First-principles data

[DFT (r2SCAN)] Li22BeCl24 (lithium beryllium chloride) in P-42m, tetragonal: E_form = -2.04 eV/atom
[vdW-DF2] GaN (gallium(III) nitride): E_form = -0.35 eV/atom [experimental value: formation enthalpy -160 kJ/mol]
[DFT (r2SCAN)] Zn2O(CN2) in P-4m2, tetragonal: E_form = -0.63 eV/atom
[DFT (PBEsol)] In3Al4As4P3 in R3m: E_form = -0.33 eV/atom
[DFT-LDA] Ta2NiAs in P21/m (remark: doubtful: it includes the strain energy of another functional's geometry): E_form = -0.40 eV/atom
[r2SCAN+rVV10] YAu2InSe5 (yttrium gold indium selenide) in P-1, triclinic: E_form = -0.80 eV/atom
[DFT (PBEsol)] ScZr2As (scandium zirconium arsenide) in Cmcm, orthorhombic: E_form = -0.76 eV/atom
[DFT (r2SCAN)] AlP3O9 in P-3c1: E_form = -2.55 eV/atom
[B3LYP] diboron trisulfide-I (remark: it relaxed far from the starting structure): E_form = -0.57 eV/atom [experimental value: formation enthalpy -60.3 kcal/mol (298.15 K, crystalline)]
[hybrid DFT (HSE06)] intermetallic SrYPt2Zn2 in P-3m1, trigonal: E_form = -0.88 eV/atom
[DFT (r2SCAN)] Gd3Lu13O24 (gadolinium lutetium oxide) in C2, monoclinic: E_form = -3.83 eV/atom
[DFT (r2SCAN)] Y2MgAu2 in P4/mbm: E_form = -0.81 eV/atom
[RPA@r2SCAN] ScZrP2 (scandium zirconium phosphide) in R-3m, rhombohedral: E_form = -1.55 eV/atom
[DFT (r2SCAN)] intermetallic Cr6NiRh5 in Immm, orthorhombic: E_form = -0.12 eV/atom
[DFT (r2SCAN)] WMo2NiB3 (tungsten molybdenum nickel boride) in Cmcm, orthorhombic: E_form = -0.49 eV/atom
[DFT (r2SCAN)] Tl2Cr2GeS6 in C2/m, monoclinic: E_form = -0.73 eV/atom
[DFT-LDA] Ge8SSe7 in Pm (remark: doubtful: it relaxed to a cell whose proportions differ from the given one's by over 8%): E_form = -0.24 eV/atom
[SevenNet-0 (machine-learned potential)] KInTe2 (potassium indium telluride) in I-42d, tetragonal: E_form = -0.69 eV/atom
[AM05] ordered SrZr0.5Ti0.5O3 in C2/m, monoclinic (remark: doubtful: it includes the strain energy of another functional's geometry): E_form = -3.20 eV/atom
[r2SCAN+rVV10] intermetallic Ba2MgPt in R3m, rhombohedral: E_form = -0.49 eV/atom
[DFT (r2SCAN)] intermetallic Pd4Ag5 in I4/mmm, tetragonal: E_form = -0.07 eV/atom
[PET-OMat-S (machine-learned potential)] CrPt6P (chromium platinum phosphide) in P4/mmm, tetragonal: E_form = -0.08 eV/atom
[r2SCAN+rVV10] Ba6Sb3As in P21/c: E_form = -1.25 eV/atom
[DFT (PBEsol)] ZrPtSi3 in P2/m: E_form = -0.70 eV/atom